{"formula": "CaAg2SiS4", "sg": "I222", "xc": "MVS", "directionally averaged hole effective mass (harmonic mean) [m_e]": 0.426}
{"formula": "ZnPtSn", "sg": "F-43m", "xc": "MACE-MPA-0 (machine-learned potential)", "enthalpy of formation [eV atom⁻¹]": -0.46}
{"formula": "orthorhombic Cs2KPtO2", "sg": "Pnnm", "xc": "r²SCAN+rVV10", "shortest Pt–O bond length [Å]": 1.94, "shortest K–O bond length [Å]": 2.81, "shortest Cs–O bond length [Å]": 2.88}
{"formula": "cubic Co2MnSi (110)/fluorite-type NiSi2 (110) interface", "xc": "r²SCAN+rVV10", "ideal work of separation [J/m^2]": 4.17, "shortest film–substrate distance [Å]": 2.27, "contact potential difference [eV]": 0.05}
{"formula": "amorphous 66.7HfO2–11.1Al2O3–22.2ZrO2 (mol%)", "xc": "r²SCAN+rVV10", "remark": "a learned potential made the glass", "harmonic phonon specific heat at 100 K [J/g·K]": 0.129, "harmonic phonon specific heat at 150 K [J/g·K]": 0.199, "harmonic phonon specific heat at 200 K [J/g·K]": 0.256, "harmonic phonon specific heat at 250 K [J/g·K]": 0.299, "harmonic phonon specific heat at room temperature [J/g·K]": 0.331, "harmonic phonon specific heat at 400 K [J/g·K]": 0.373}
{"formula": "tetragonal Sr2Mn3Bi2O2", "sg": "I4/mmm", "xc": "r²SCAN", "Mn 3d electron count per atom (filled states)": 5.4, "centre of gravity of the occupied Mn 3d states with respect to the Fermi energy [eV]": -3.98, "Bi 6s electron count per atom (filled states)": 1.8, "centre of gravity of the occupied Bi 6s states with respect to the Fermi energy [eV]": -11.80, "Bi 6p electron count per atom (filled states)": 4.5, "centre of gravity of the occupied Bi 6p states with respect to the Fermi energy [eV]": -3.21}
{"formula": "tetragonal Dy2Ni2Sn", "sg": "P4/mbm", "xc": "r²SCAN", "DOS at EF with SOC [per eV per atom]": 0.55}
{"formula": "tetragonal TiNbRu2", "sg": "P4/mmm", "case": "vanadium substituting for Nb, sublattice concentration 1/8", "xc": "r²SCAN", "a-axis length [Å]": 3.058, "unit cell dimension c [Å]": 12.78, "relative change in mean atomic volume [%]": -0.805}
{"formula": "hexagonal HfTa2AlC2", "sg": "P6_3/mmc", "xc": "r²SCAN", "centre of gravity of the occupied C 2p states with respect to the Fermi energy [eV]": -4.34}
{"formula": "orthorhombic PtAgCuAl3", "sg": "Pmm2", "xc": "AM05", "DOS within ~0.4 eV of EF [states/eV per atom]": 0.394}
{"formula": "rhombohedral TeO3 (tellurium(VI) oxide)", "sg": "R-3c", "case": "Cu interstitial", "xc": "r²SCAN with HSE06 band edges", "remark": "further charges may be stable", "PL FWHM (300 K, electron capture, initial charge +3) [eV]": 0.56}
{"formula": "YScPt2", "sg": "Amm2", "xc": "r²SCAN", "free-carrier plasma frequency [eV]": 4.56, "root mean square (RMS) electron velocity on the Fermi surface [×10⁵ m/s]": 4.87, "figure of merit ρ0λ [×10⁻¹⁶ Ω m²]": 12.3, "smallest principal plasma frequency [eV]": 3.51, "maximum plasma energy ħω_p [eV]": 5.24, "ρ × λ (best axis) [×10⁻¹⁶ Ω m²]": 10.2}
{"formula": "monoclinic MnH2Cl4", "sg": "C2/m", "xc": "r²SCAN+U+rVV10", "maximum sphere-projected spin moment [Bohr magnetons]": 4.48}
{"formula": "tetragonal Fe6Pt2PdNi", "sg": "P4mm", "xc": "optB88-vdW", "enthalpy of formation [eV atom⁻¹]": -0.07}
{"formula": "cubic Y4AsN3", "sg": "Pm-3m", "xc": "PET-OMat-S (machine-learned potential)", "enthalpy of formation [eV atom⁻¹]": -1.33}
{"formula": "monoclinic ScYO3", "sg": "P2_1/m", "xc": "r²SCAN+D3(BJ)", "lowest optical-branch frequency at the BZ center (negative for an imaginary mode) [cm^-1]": -142.4, "ε∞ (isotropic average)": 3.994, "mean long-wavelength refractive index": 1.998}
{"formula": "monoclinic K2B2S7", "sg": "C2/c", "xc": "r²SCAN", "mean force-constant self-term for K [N/m]": 25, "mean force-constant self-term for B [N/m]": 267, "mean force-constant self-term for S [N/m]": 184}
{"formula": "monoclinic Cs2Pb2PaS6", "sg": "C2/m", "xc": "r²SCAN+rVV10", "density of states at the Fermi level [per eV per atom]": 0.48}
{"formula": "hexagonal CaAs", "sg": "P-62m", "xc": "HSE06 + SOC", "mh* in the heaviest direction [m_e]": 0.54, "valence-band density-of-states effective mass [m_e]": 0.45, "effective valence band density of states (300 K) [per cm³]": 7.7e+18}
{"formula": "rhombohedral Sc4Rh2Ir", "sg": "R-3m", "xc": "r²SCAN", "density of states at the Fermi level [per eV per atom]": 0.64}
{"formula": "tetragonal La2Ir4InGa3", "sg": "P-4m2", "xc": "r²SCAN", "shortest Ir–Ga bond length [Å]": 2.49, "shortest Ir–In bond length [Å]": 2.64, "shortest La–Ir bond length [Å]": 3.27}
{"formula": "monoclinic BaPd2Se4", "sg": "P2_1/m", "xc": "r²SCAN+rVV10", "band-gap shift per unit pressure [meV/GPa]": -42.6, "calculated band-gap deformation potential dE_g/d ln V [eV]": 1.91, "calculated rate of change of the minimum vertical gap with the natural logarithm of volume [eV]": 1.64, "bulk modulus B [GPa]": 44.9}
{"formula": "monoclinic Nb2Cu", "sg": "P2_1/m", "case": "lattice fixed to that of V2Cu", "xc": "r²SCAN", "lowest optical-branch frequency at the BZ center (negative for an imaginary mode) [cm^-1]": 119.5}
{"formula": "monoclinic Ti8ZnBi2", "sg": "C2/m", "xc": "r²SCAN", "maximum sphere-projected spin moment [Bohr magnetons]": 0.94}